First-principles data

Compound  Symmetry  Method  Computed band-gap energy [eV]
barium bismuth oxide (Ba3Bi2O8)  R-3m, No. 166  HSE06  2.93
C10H10O2S2  P2_1, No. 4  HSE06  4.24